Simulation summary

Q: What does r2SCAN give for Ag₂GaAl₄ intermetallic [No. 166] (remark: metallic, and in good metals electrons carry most of the heat)?
A: The ratio of bulk to shear moduli (K/G) is 3.02, the speed of sound (longitudinal) is 4.86 km s⁻¹, the vt is 2.33 km s⁻¹, the mean sound speed is 2.62 km s⁻¹, the ΘD is 307 K and the κL,min is 0.82 W/(m K).

Q: What does r2SCAN give for BiCuPtS3 [P212121] (remark: signs depend on the cell's orientation)?
A: The clamped-ion electro-optic coefficient r63 is 1.59 pm/V, the clamped-ion electro-optic coefficient r52 is 1.61 pm/V and the clamped-ion electro-optic coefficient r41 is 1.41 pm/V.

Q: What does PET-OMat-S (machine-learned potential) give for yttrium gallium nitride (YGaN₂) [No. 156]?
A: The formation energy is -0.88 eV atom⁻¹.

Task: estimate the PBEsol result for NbSi₅Mo₂Ru₄ [No. 139].
Answer: minimum optical phonon frequency ω_min at the Γ point (imaginary modes negative) 91.95 cm-1

Task: estimate the r2SCAN result for K₂Ti₂F₄Br₃Cl [No. 107].
Answer: formation energy -2.69 eV atom⁻¹

Task: estimate the r2SCAN result for scandium vanadium oxide (ScVO₄) [No. 14].
Answer: mean Sc Bader volume 8.4 Å³, mean V Bader volume 6.2 Å³ and mean O Bader volume 12.5 Å³

Q: What does r²SCAN+rVV10 with HSE06 band edges give for I-42d CuInTe₂(001) on a P4mm BaTiO₃(100) substrate?
A: The ΔEv (film relative to the substrate) is 0.919 eV and the ΔEc (film relative to the substrate) is -1.53 eV.

Task: estimate the r2SCAN result for post-spinel NaRu₂O₄.
Answer: DOS at EF 0.28 per eV per atom

Q: What does optB88-vdW give for ordered Cd₀.₂Hg₀.₈Se₀.₂S₀.₄Te₀.₄ [No. 8]?
A: The volume per atom is 31.1 Å³ per atom.

Task: estimate the r2SCAN result for V10Mo [C2/m].
Answer: DOS at EF 1.27 per eV per atom

Q: What does r2SCAN give for Sc4AgGa3 [P4/mmm]?
A: The plasma energy ħω_p is 2.9 eV, the square root of the mean-square Fermi velocity is 0.32 ×10⁶ m/s, the Allen–Dynes logarithmically averaged phonon energy is 10 meV, the coupling-weighted RMS phonon energy is 17 meV, the λ⟨(ħω)²⟩ is 85 meV² and the λ-weighted median phonon energy is 10 meV.

Task: estimate the r2SCAN result for gamma-CuTi-type TiAg.
Answer: titanium 3d density of states at the Fermi energy per eV per titanium atom 0.69 and silver 4d density of states at the Fermi energy per eV per silver atom 0.031